{"compound": "rhombohedral barium hexafluorosilicate", "space_group": "No. 166", "method": "an estimate of Ce³⁺'s light (r2SCAN+U ΔSCF and a learned potential's force constants, scaled to measurement)", "estimated Ce³⁺ 5d–4f photoluminescence (PL) energy [eV]": 5.15}
{"compound": "orthorhombic strontium cerate", "system": "(1 0 1) face", "method": "r2SCAN meta-GGA", "specific surface energy [J m⁻²]": 0.95}
{"compound": "tetragonal Na6O5Pb", "space_group": "No. 107", "method": "r2SCAN meta-GGA", "electron Fröhlich coupling constant": 1.79, "binding energy of the electron polaron [meV]": 97, "e⁻ polaron eff. mass [m0]": 0.52, "Frohlich coupling strength for holes": 5.60, "mean LO phonon frequency ω_LO [meV]": 53}
{"compound": "monoclinic I6Pb2Sr", "space_group": "No. 12", "method": "r2SCAN+rVV10", "DOS effective mass m*_DOS (holes) [m0]": 3.4, "VB effective density of states at 300 K [cm⁻³]": 1.6e+20, "valence-band separation E_v1 − E_v2 [eV]": 0.01}
{"compound": "CsCl-type TbMg(100)/α-Li2O(111)", "method": "r2SCAN+rVV10", "remark": "this method failed a lab check: work of separation", "work of separation [J m⁻²]": 0.699}
{"compound": "orthorhombic Cl4EuLa3O4", "space_group": "No. 25", "method": "HSE06 hybrid DFT", "computed lowest direct bandgap [eV]": 2.73}
{"compound": "hexagonal CeCsSSe", "space_group": "No. 187", "method": "r2SCAN+rVV10", "mean atoms-in-molecules (AIM) basin volume for Cs [Å³]": 37.9, "mean atoms-in-molecules (AIM) basin volume for Ce [Å³]": 21.3, "mean atoms-in-molecules (AIM) basin volume for Se [Å³]": 38.4, "mean atoms-in-molecules (AIM) basin volume for S [Å³]": 34.6}
{"compound": "orthorhombic Cu3PS2Se2", "space_group": "No. 31", "system": "Se antisite on the S site (SeS), in the growth regime where the defect forms most readily", "method": "r2SCAN with HSE06 band edges", "formation energy ΔE_f with the Fermi level at the center of the bandgap [eV]": 0.01}
{"compound": "D019 trinickel aluminide", "method": "mTASK", "computed bandgap [eV]": 0.00, "lab value": "Ni3Al (Cu3Au type, Pm-3m): band gap 0 eV (a metal, no gap)"}
{"compound": "orthorhombic InSbTi6", "space_group": "No. 38", "method": "r2SCAN meta-GGA", "modulus of rigidity [GPa]": 49, "Young's modulus [GPa]": 129}
{"compound": "rhombohedral BiCaO3", "space_group": "No. 146", "method": "r2SCAN meta-GGA", "effective mass of electrons [m0]": 5.00}
{"compound": "tetragonal Ir2MgSn", "space_group": "No. 123", "method": "r2SCAN meta-GGA", "N(E_F) with SOC [per eV per atom]": 0.32}
{"compound": "tetragonal TiGa3(001)/antifluorite Ir2P(100)", "method": "r2SCAN+rVV10", "work of separation [J m⁻²]": 6.19, "shortest film–substrate distance [Å]": 2.61, "work function of TiGa3 minus that of Ir2P [eV]": -0.97}
{"compound": "trigonal Br6HgNp2", "space_group": "No. 162", "method": "r2SCAN+rVV10", "computed lowest direct bandgap [eV]": 1.89, "computed E_g (with SOC) [eV]": 1.74}
{"compound": "trigonal CrGdO6Te", "space_group": "No. 163", "system": "600 K", "method": "r2SCAN+U", "frequency at which the normalised accumulated lattice thermal conductivity for 100 nm crystallites reaches 50% [cm^-1]": 85, "frequency at which the normalised accumulated lattice thermal conductivity for 100 nm crystallites reaches 90% [cm^-1]": 329}
{"compound": "cubic Pt4SnZr", "space_group": "No. 216", "method": "DFT (PBEsol)", "formation energy [eV/atom]": -0.56}